Formula & Space group & System & Functional & Remark & Result \\
\hline
Si-Ta-O-N glass (cation ratio Si:Ta = 65:35, N/(N+O) = 0.11) & - & - & a learned potential & - & specific mass 4.081 g/cm^3; atomic density (N) 65.958 atoms/nm³; average coordination number of the cations 4.381 \\
Sn$_{0.5}$Zn$_{0.34}$Al$_{0.16}$O$_x$ glass & - & - & r2SCAN+rVV10 & a learned potential made the glass & gravimetric density 5.912 g/cm^3; E-modulus 120.313 GPa; average coordination number of the cations 5.184; mean bond length 2.012 Å; formation energy relative to the pure elements -1.920 eV atom⁻¹ \\
Tc5RuSb & P21/m & - & r2SCAN meta-GGA & - & volumetric mass density 11.32 g/cm^3; signed distance to the hull of all other phases (positive above) 172 meV atom⁻¹; cohesion energy 5.64 eV atom⁻¹; DOS at E$_F$ 0.85 per eV per atom \\
V3Mn4Al & Pmmm & - & r2SCAN meta-GGA & - & volumetric mass density 6.12 g/cm^3; signed distance to the hull of all other phases (positive above) 3 meV atom⁻¹; cohesion energy 4.10 eV atom⁻¹; DOS at E$_F$ 0.35 per eV per atom \\
CaY2Ge4O12 & Cmme & - & r2SCAN meta-GGA & - & volumetric mass density 4.57 g/cm^3; signed distance to the hull of all other phases (positive above) 14 meV atom⁻¹; cohesion energy 5.75 eV atom⁻¹ \\
tetragonal Ca$_2$TiO$_4$ & P4$_1$22, No. 91 & - & r2SCAN meta-GGA & - & volumetric mass density 3.37 g/cm^3; signed distance to the hull of all other phases (positive above) 60 meV atom⁻¹; cohesion energy 6.21 eV atom⁻¹ \\
Ti2TaC & P21/m & no spin & r2SCAN meta-GGA & - & volumetric mass density 8.17 g/cm^3; cohesion energy 6.73 eV atom⁻¹; DOS at E$_F$ 0.601 per eV per atom \\
tetragonal La$_2$Mg$_3$Si$_3$O$_{12}$ & I4$_1$/acd, No. 142 & - & r2SCAN meta-GGA & - & volumetric mass density 4.52 g/cm^3; signed distance to the hull of all other phases (positive above) 68 meV atom⁻¹; cohesion energy 6.29 eV atom⁻¹ \\
tetragonal KBa$_5$Ru$_2$H$_{13}$O & P4/m, No. 83 & - & r2SCAN meta-GGA & - & volumetric mass density 4.88 g/cm^3; cohesion energy 3.36 eV atom⁻¹ \\
monoclinic Pt$_2$ScInTe$_5$ & C2/m, No. 12 & no spin & r2SCAN+rVV10 & - & volumetric mass density 8.36 g/cm^3; cohesion energy 4.22 eV atom⁻¹; DOS at E$_F$ 0.232 per eV per atom \\
tetragonal K$_2$UO$_4$ & I4/mmm, No. 139 & - & r2SCAN meta-GGA & - & volumetric mass density 5.08 g/cm^3; signed distance to the hull of all other phases (positive above) -65 meV atom⁻¹; cohesion energy 5.50 eV atom⁻¹ \\
BaMn2O3 & Immm & - & r2SCAN meta-GGA & - & volumetric mass density 5.85 g/cm^3; signed distance to the hull of all other phases (positive above) 15 meV atom⁻¹; cohesion energy 5.07 eV atom⁻¹ \\
Si$_{0.75}$Y$_{0.25}$O$_x$ glass & - & - & r2SCAN+rVV10 & a learned potential made the glass & specific mass 3.03 g/cm^3 \\
Ga–Si–Te glass (5 at.% Ga, 11 at.% Si and 84 at.% Te) & - & - & a learned potential & - & specific mass 5.243 g/cm^3; atomic density (N) 27.753 atoms/nm³; mean coordination number 2.558 \\
amorphous Al75Mg19Si6 oxide & - & - & a learned potential & - & specific mass 2.864 g/cm^3; atomic density (N) 84.838 atoms/nm³; average coordination number of the cations 4.426 \\
InZr2TiN5 & Cm & - & r2SCAN meta-GGA & - & volumetric mass density 5.30 g/cm^3; signed distance to the hull of all other phases (positive above) 82 meV atom⁻¹; cohesion energy 6.03 eV atom⁻¹; DOS at E$_F$ 0.15 per eV per atom \\
orthorhombic Sr$_2$PbO$_4$ & Pbam, No. 55 & - & r2SCAN meta-GGA & - & volumetric mass density 6.75 g/cm^3; signed distance to the hull of all other phases (positive above) -42 meV atom⁻¹; cohesion energy 4.79 eV atom⁻¹ \\
tetragonal CrTiN$_2$ & I4$_1$/amd, No. 141 & - & r2SCAN meta-GGA & - & volumetric mass density 5.76 g/cm^3; signed distance to the hull of all other phases (positive above) 32 meV atom⁻¹; cohesion energy 5.81 eV atom⁻¹; DOS at E$_F$ 0.25 per eV per atom \\
hexagonal AlBO$_3$ & P6$_3$22, No. 182 & - & r2SCAN meta-GGA & - & volumetric mass density 3.54 g/cm^3; signed distance to the hull of all other phases (positive above) 104 meV atom⁻¹; cohesion energy 6.50 eV atom⁻¹ \\
rhombohedral La$_3$Ru$_7$ & R$\bar{3}$m, No. 166 & - & r2SCAN meta-GGA & - & volumetric mass density 8.28 g/cm^3; signed distance to the hull of all other phases (positive above) 238 meV atom⁻¹; cohesion energy 5.50 eV atom⁻¹; DOS at E$_F$ 0.73 per eV per atom \\
WCrSe6 & P4/nmm & - & DFT (PBEsol) & - & volumetric mass density 4.781 g/cm^3; mean distance to the closest neighbouring atom 2.293 Å; a-axis lattice constant 6.469 Å; cell parameter along the c axis 11.78 Å; mean first-shell distance ⟨R⟩ for the Se site 2.350 Å \\
tetragonal Ru$_3$Si & P4/mmm, No. 123 & - & r2SCAN meta-GGA & - & volumetric mass density 10.59 g/cm^3; signed distance to the hull of all other phases (positive above) 77 meV atom⁻¹; cohesion energy 6.13 eV atom⁻¹; DOS at E$_F$ 0.61 per eV per atom \\
tetragonal Pa$_3$Al & I4/mmm, No. 139 & - & r2SCAN meta-GGA & - & volumetric mass density 13.14 g/cm^3; signed distance to the hull of all other phases (positive above) 32 meV atom⁻¹; cohesion energy 5.81 eV atom⁻¹; DOS at E$_F$ 1.59 per eV per atom \\
Th3P4-type La$_3$Te$_4$ & - & - & DFT (PBEsol) & - & volumetric mass density 7.13 g/cm^3; signed distance to the hull of all other phases (positive above) -17 meV atom⁻¹; DOS at E$_F$ 0.89 per eV per atom \\